Crystal & Symmetry & Functional & Bulk modulus B_0 [GPa] & experimental value \\
\hline
Pb2HfZrO6 & R3 & r²SCAN & 36 & - \\
Fe1 Zr1 & Pm-3m, no. 221 & r²SCAN & 122 & - \\
Ca4GaSn3 & Pmm2 & r²SCAN & 42 & - \\
Cu5 Ru1 Y6 & Cmmm, no. 65 & r²SCAN & 80 & - \\
Ga5 Ir1 La1 Pt1 & Imm2, no. 44 & r²SCAN & 103 & - \\
Hf3Ta3N & Fd-3m & r²SCAN & 173 & - \\
filled skutterudite CeFe4P12 & - & PBE0 & 165 & bulk modulus = 162 GPa (filled skutterudite, high-pressure X-ray diffraction) \\
Mo1 Ru3 & Pmmn, no. 59 & r²SCAN & 320 & - \\
In3 Pd1 Pt2 & P-3m1, no. 164 & PET-OMAD-S (machine-learned potential) & 135 & - \\
Fe1 Ga1 N2 & Pna2_1, no. 33 & r²SCAN & 186 & - \\
Mg3 Mo1 N4 & P-62m, no. 189 & r²SCAN & 160 & - \\
Pd1 Sn1 Tm1 & P-62m, no. 189 & r²SCAN & 108 & - \\
C6 Cl6 Cs1 Ge3 Ta12 & P-62m, no. 189 & r²SCAN & 70 & - \\
Sc5 Si2 Te1 & I4/mcm, no. 140 & r2SCAN+rVV10 & 85 & - \\
Al1 Nb1 Pd2 & P4/mmm, no. 123 & r²SCAN & 192 & - \\
Ge1 Mn6 Po4 & P4/nmm, no. 129 & r2SCAN+rVV10 & 24 & - \\
Ti4SiC2Sb & P-6m2 & r²SCAN & 159 & - \\
Ca1 Cu2 O2 & I4_1/amd, no. 141 & r²SCAN & 92 & - \\
K1 Mg1 Sb1 & P4/nmm, no. 129 & r2SCAN+rVV10 & 27 & - \\
Ag1 Br2 Li4 N1 & R-3m, no. 166 & HSE & 40 & - \\
Al1 Ir1 Ta1 Tc1 & P-43m, no. 215 & PET-MAD-S 1.6 (machine-learned potential) & 215 & - \\
Al2 Fe2 Ir2 Mn1 Ti1 & C2, no. 5 & r²SCAN & 165 & - \\
Cu4 Si6 Zr3 & I4/mmm, no. 139 & r²SCAN & 142 & - \\
In3 Rh2 Zr3 & P-62m, no. 189 & r²SCAN & 127 & - \\
Cu1 Ru6 Ta5 & Immm, no. 71 & r²SCAN & 266 & - \\
HfZrN2 & R-3m & r²SCAN & 270 & - \\
CuFeSc2O5 & P-6m2 & r2SCAN+U & 173 & - \\
Ba4ZrRu3O12 & R-3m & r²SCAN & 132 & - \\
Ca2 Cu2 Ge2 Sr1 & R-3m, no. 166 & r²SCAN & 40 & - \\
Ca2 Ge1 Ni2 Si1 & P4mm, no. 99 & r²SCAN & 67 & - \\